At the HSE06 level, KNaNb2O6 (space group Pmma) (2 + 2 superlattice) shows a mean distance from Na to its 12 nearest neighbours of 2.782 Å.